Simulation summary

BN [F-43m], -1% biaxial strain in the (111) plane by WC → effective mass of electrons 0.38 m_0
α-TiPt by r²SCAN (remark: the magnetic order is undecided) → highest magnetic moment on any atom 0.33 μB, μ_0M_s 0.00 T, modulus of the electron spin polarization P(E$_F$) 0.0 %, energy of the lowest non-ferromagnetic order relative to the ferromagnetic state -3 meV per magnetic atom
Sc$_2$In(10-10) [P6$_3$/mmc], 12.9 Å thin film by LDA (remark: doubtful: it includes the strain energy of another functional's geometry) → E$_{surf}$ 1.53 J m⁻²
WSTe [Cm], 2D form, 2-layer by PET-OMAD-S+D3(BJ) (machine-learned potential) → cleavage energy 0.87 J m⁻²
MgCdTe$_2$(11-20) [P3m1], 6.8 Å thin film by PBE (remark: doubtful: it includes the strain energy of another functional's geometry) → E$_{surf}$ 0.26 J m⁻²
Rb$_2$KFeF$_6$ [I4/m] by r²SCAN+U (remark: the magnetic order is undecided) → magnetic moment 0.50 μB/atom
Rb2K2Nb2O7 [P-3m1] by HSE06 → calculated E$_g$ 4.47 eV
CsReCl$_4$ [P4/mmm] by r²SCAN+rVV10 → E$_{form}$ -1.38 eV/atom
Mo2CAl [P-6m2], on the lattice of Mo2CSi by PBEsol → ρ$_{0λ}$ within the basal plane 8.330 10⁻¹⁶ Ω m², c-axis resistivity scaling figure of merit (ρ$_{0λ}$) 23.20 10⁻¹⁶ Ω m²
Ag$_2$In$_3$ [P-3m1] by r²SCAN → density of electronic states g(E) within roughly 0.2 eV on either side of the Fermi level 0.366 states/eV per atom, free-carrier plasma energy averaged over all directions 7.551 eV, intraband plasma energy for polarisation parallel to the basal plane 7.384 eV, c-axis Drude plasma frequency 7.876 eV, product of resistivity and electron mean free path, averaged over directions 11.06 10⁻¹⁶ Ω m², ρ$_{0λ}$ within the basal plane 11.65 10⁻¹⁶ Ω m²
LuGaSeS [R3m] by r²SCAN → cell volume per atom 25.1 Å³/atom
BaAl$_2$S$_4$ [Cccm] by Slack's formula on r²SCAN's elastic constants → lattice thermal conductivity at 300 K from the Slack model 2.6 W/mK